Computed values

formula  space group  method  rms atomic displacement of barium per Cartesian direction at 0 K [Å]  rms atomic displacement of yttrium per Cartesian direction at 0 K [Å]  rms atomic displacement of copper per Cartesian direction at 0 K [Å]  rms atomic displacement of platinum per Cartesian direction at 0 K [Å]  rms atomic displacement of oxygen per Cartesian direction at 0 K [Å]
Ba3Y2Cu2PtO10  C2/m  r2SCAN  0.037  0.034  0.039  0.026  0.058